Calculated properties

1. GeAsP in C2, at 300 K: r2SCAN+rVV10 third-order force as a percentage of the second-order force for classical thermal displacements 16, percentage share of four-phonon interactions in the scattering of heat-conducting phonons 6, 100 × κC/(κP + κC) 0.00
2. Ca5MnSe6 in C2/m, at 600 K: r2SCAN+rVV10 third-order force as a percentage of the second-order force for classical thermal displacements 26, percentage share of four-phonon interactions in the scattering of heat-conducting phonons 29
3. La5InS8 in #82, at 300 K: r2SCAN third-order force as a percentage of the second-order force for classical thermal displacements 16, percentage share of four-phonon interactions in the scattering of heat-conducting phonons 9, 100 × κC/(κP + κC) 21
4. FrLaF4 in Pnma, at 300 K: r2SCAN third-order force as a percentage of the second-order force for classical thermal displacements 20, percentage share of four-phonon interactions in the scattering of heat-conducting phonons 8, 100 × κC/(κP + κC) 16
5. MgGaVO4 in P4122, at 600 K: r2SCAN+U third-order force as a percentage of the second-order force for classical thermal displacements 22, percentage share of four-phonon interactions in the scattering of heat-conducting phonons 5, 100 × κC/(κP + κC) 7
6. YF3 in P63/m, at 300 K: r2SCAN third-order force as a percentage of the second-order force for classical thermal displacements 16, percentage share of four-phonon interactions in the scattering of heat-conducting phonons 4, 100 × κC/(κP + κC) 4
7. ordered Mg0.75Zn0.25Se in #215, at 300 K: r2SCAN+rVV10 third-order force as a percentage of the second-order force for classical thermal displacements 21, percentage share of four-phonon interactions in the scattering of heat-conducting phonons 16, 100 × κC/(κP + κC) 1
8. SrP in #189, at 600 K: r2SCAN+rVV10 third-order force as a percentage of the second-order force for classical thermal displacements 29, percentage share of four-phonon interactions in the scattering of heat-conducting phonons 9, 100 × κC/(κP + κC) 8
9. BaZnV2O7 in #14, at 300 K: r2SCAN third-order force as a percentage of the second-order force for classical thermal displacements 15, percentage share of four-phonon interactions in the scattering of heat-conducting phonons 22, 100 × κC/(κP + κC) 48
10. grattarolaite (Fe3O3(PO4)) in #160, at 600 K: r2SCAN+U third-order force as a percentage of the second-order force for classical thermal displacements 21, percentage share of four-phonon interactions in the scattering of heat-conducting phonons 38, 100 × κC/(κP + κC) 31
11. Li3GdSb2 in P-3m1, at 300 K: r2SCAN third-order force as a percentage of the second-order force for classical thermal displacements 20, percentage share of four-phonon interactions in the scattering of heat-conducting phonons 15, 100 × κC/(κP + κC) 2
12. ScZr3Sb2 in I4mm, at 600 K: r2SCAN third-order force as a percentage of the second-order force for classical thermal displacements 19, percentage share of four-phonon interactions in the scattering of heat-conducting phonons 10, 100 × κC/(κP + κC) 4
13. AgHgCl4 in #14, at 300 K: r2SCAN+rVV10 third-order force as a percentage of the second-order force for classical thermal displacements 24, percentage share of four-phonon interactions in the scattering of heat-conducting phonons 22, 100 × κC/(κP + κC) 13
14. orthorhombic Y3Ge5, at 600 K: r2SCAN third-order force as a percentage of the second-order force for classical thermal displacements 28, percentage share of four-phonon interactions in the scattering of heat-conducting phonons 18, 100 × κC/(κP + κC) 44
15. CaMgIn2 in #225, at 300 K: r2SCAN third-order force as a percentage of the second-order force for classical thermal displacements 22, percentage share of four-phonon interactions in the scattering of heat-conducting phonons 20, 100 × κC/(κP + κC) 8
16. Ba3Mg2Cu2P4 in #164, at 600 K: r2SCAN third-order force as a percentage of the second-order force for classical thermal displacements 28, percentage share of four-phonon interactions in the scattering of heat-conducting phonons 13, 100 × κC/(κP + κC) 12